DFT results

1. a-Te0.73As0.16Ge0.11: r2SCAN+rVV10 (remark: a learned potential made the glass) mean Born effective charge of arsenic 0.98 e, mean Born effective charge of germanium 2.06 e, mean Born effective charge of tellurium -0.52 e
2. amorphous La66Si19Zr15 oxide: r2SCAN+rVV10 (remark: a learned potential made the glass) mean Born effective charge of lanthanum 4.07 e, mean Born effective charge of oxygen -2.39 e, mean Born effective charge of silicon 3.13 e, mean Born effective charge of zirconium 4.77 e
3. a-Si0.63B0.19P0.1La0.08O1.92: r2SCAN+rVV10 (remark: a learned potential made the glass) mean Born effective charge of boron 2.31 e, mean Born effective charge of lanthanum 3.80 e, mean Born effective charge of oxygen -1.63 e, mean Born effective charge of phosphorus 3.48 e, mean Born effective charge of silicon 3.24 e
4. amorphous Al54La46 oxynitride with 5% N: r2SCAN+rVV10 (remark: a learned potential made the glass) mean Born effective charge of aluminum 2.61 e, mean Born effective charge of lanthanum 3.97 e, mean Born effective charge of nitrogen -2.50 e, mean Born effective charge of oxygen -2.20 e
5. a-Si0.29S0.24Se0.24Ge0.23: r2SCAN+rVV10 (remark: a learned potential made the glass) mean Born effective charge of germanium 0.97 e, mean Born effective charge of sulfur -1.66 e, mean Born effective charge of selenium -1.42 e, mean Born effective charge of silicon 1.79 e
6. a-Y0.29Hf0.28Al0.25La0.18O1.64: r2SCAN+rVV10 (remark: a learned potential made the glass) mean Born effective charge of aluminum 2.74 e, mean Born effective charge of hafnium 4.73 e, mean Born effective charge of lanthanum 4.13 e, mean Born effective charge of oxygen -2.34 e, mean Born effective charge of yttrium 3.75 e
7. a-Zr0.59Y0.35Ti0.06O1.82: r2SCAN+rVV10 (remark: a learned potential made the glass) mean Born effective charge of oxygen -2.53 e, mean Born effective charge of titanium 4.60 e, mean Born effective charge of yttrium 3.93 e, mean Born effective charge of zirconium 5.03 e
8. amorphous Zn55Sn21Ga13Al11 oxide: r2SCAN+rVV10 (remark: a learned potential made the glass) mean Born effective charge of aluminum 2.82 e, mean Born effective charge of gallium 2.95 e, mean Born effective charge of oxygen -2.02 e, mean Born effective charge of tin 3.91 e, mean Born effective charge of zinc 2.12 e
9. a-Ti0.6Zr0.28Mg0.12O1.88: r2SCAN+rVV10 (remark: a learned potential made the glass) mean Born effective charge of magnesium 2.32 e, mean Born effective charge of oxygen -2.54 e, mean Born effective charge of titanium 5.07 e, mean Born effective charge of zirconium 5.38 e
10. amorphous Hf42Ti24Si19Al15 oxide: r2SCAN+rVV10 (remark: a learned potential made the glass) mean Born effective charge of aluminum 3.01 e, mean Born effective charge of hafnium 4.93 e, mean Born effective charge of oxygen -2.24 e, mean Born effective charge of silicon 3.66 e, mean Born effective charge of titanium 4.49 e
11. amorphous Si95P5 oxide: r2SCAN+rVV10 (remark: a learned potential made the glass) mean Born effective charge of oxygen -1.58 e, mean Born effective charge of phosphorus 3.20 e, mean Born effective charge of silicon 3.19 e
12. a-(In2O3)0.905(GeO2)0.095: r2SCAN+rVV10 (remark: a learned potential made the glass) mean Born effective charge of germanium 3.49 e, mean Born effective charge of indium 3.25 e, mean Born effective charge of oxygen -2.15 e
13. amorphous silicon boron oxynitride (Si0.8B0.2O1.157N0.496): r2SCAN+rVV10 (remark: a learned potential made the glass) mean Born effective charge of boron 2.10 e, mean Born effective charge of nitrogen -2.02 e, mean Born effective charge of oxygen -1.72 e, mean Born effective charge of silicon 3.21 e
14. a-Al0.49Y0.24Hf0.18Zr0.09O1.64: r2SCAN+rVV10 (remark: a learned potential made the glass) mean Born effective charge of aluminum 2.81 e, mean Born effective charge of hafnium 4.55 e, mean Born effective charge of oxygen -2.16 e, mean Born effective charge of yttrium 3.77 e, mean Born effective charge of zirconium 4.70 e
15. 59.9HfO<sub>2</sub>·27.1SiO<sub>2</sub>·13Al<sub>2</sub>O<sub>3</sub> glass: r2SCAN+rVV10 (remark: a learned potential made the glass) mean Born effective charge of aluminum 2.94 e, mean Born effective charge of hafnium 4.70 e, mean Born effective charge of oxygen -2.11 e, mean Born effective charge of silicon 3.44 e
16. amorphous Si56Ge44 oxide: r2SCAN+rVV10 (remark: a learned potential made the glass; the cells have voids) mean Born effective charge of germanium 3.21 e, mean Born effective charge of oxygen -1.62 e, mean Born effective charge of silicon 3.28 e
17. a-La0.38Ti0.33Hf0.29O1.81: r2SCAN+rVV10 (remark: a learned potential made the glass) mean Born effective charge of hafnium 4.91 e, mean Born effective charge of lanthanum 4.30 e, mean Born effective charge of oxygen -2.52 e, mean Born effective charge of titanium 4.55 e
18. amorphous silicon calcium oxynitride (Si0.51Ca0.49O0.989N0.347): r2SCAN+rVV10 (remark: a learned potential made the glass) mean Born effective charge of calcium 2.37 e, mean Born effective charge of nitrogen -2.23 e, mean Born effective charge of oxygen -1.92 e, mean Born effective charge of silicon 2.96 e
19. a-Zr0.5Al0.28Hf0.16Nb0.06O1.89: r2SCAN+rVV10 (remark: a learned potential made the glass) mean Born effective charge of aluminum 3.07 e, mean Born effective charge of hafnium 4.97 e, mean Born effective charge of niobium 5.92 e, mean Born effective charge of oxygen -2.40 e, mean Born effective charge of zirconium 5.08 e
20. a-SnInGaOx (Sn:In:Ga = 59:27:14): r2SCAN+rVV10 (remark: a learned potential made the glass) mean Born effective charge of gallium 3.06 e, mean Born effective charge of indium 3.37 e, mean Born effective charge of oxygen -2.10 e, mean Born effective charge of tin 4.09 e
21. amorphous Zr21Si10Te69 oxide: r2SCAN+rVV10 (remark: a learned potential made the glass) mean Born effective charge of oxygen -2.17 e, mean Born effective charge of silicon 3.82 e, mean Born effective charge of tellurium 4.07 e, mean Born effective charge of zirconium 5.45 e
22. a-Si0.81Al0.13B0.06O1.9: r2SCAN+rVV10 (remark: a learned potential made the glass) mean Born effective charge of aluminum 2.60 e, mean Born effective charge of boron 2.15 e, mean Born effective charge of oxygen -1.60 e, mean Born effective charge of silicon 3.21 e
23. a-Te0.34Ge0.28Se0.24Sb0.14: r2SCAN+rVV10 (remark: a learned potential made the glass) mean Born effective charge of germanium 2.29 e, mean Born effective charge of antimony 3.24 e, mean Born effective charge of selenium -2.19 e, mean Born effective charge of tellurium -1.71 e
24. amorphous Ti88Sc12 oxide: r2SCAN+rVV10 (remark: a learned potential made the glass) mean Born effective charge of oxygen -2.64 e, mean Born effective charge of scandium 4.17 e, mean Born effective charge of titanium 5.24 e
25. amorphous Al66Y34 oxide: r2SCAN+rVV10 (remark: a learned potential made the glass) mean Born effective charge of aluminum 2.73 e, mean Born effective charge of oxygen -2.02 e, mean Born effective charge of yttrium 3.63 e
26. amorphous Hf74Si19Al7 oxynitride with 48% N: r2SCAN+rVV10 (remark: a learned potential made the glass) mean Born effective charge of aluminum 2.87 e, mean Born effective charge of hafnium 4.76 e, mean Born effective charge of nitrogen -3.02 e, mean Born effective charge of oxygen -2.53 e, mean Born effective charge of silicon 3.44 e
27. a-SnInOx (Sn:In = 52:48): r2SCAN+rVV10 (remark: a learned potential made the glass) mean Born effective charge of indium 3.35 e, mean Born effective charge of oxygen -2.11 e, mean Born effective charge of tin 4.03 e
28. an amorphous solid of 25.7% As, 4.3% Ge, 11.4% Pb, 58.6% Se by atoms: r2SCAN+rVV10 (remark: a learned potential made the glass) mean Born effective charge of arsenic 1.83 e, mean Born effective charge of germanium 2.63 e, mean Born effective charge of lead 3.36 e, mean Born effective charge of selenium -1.65 e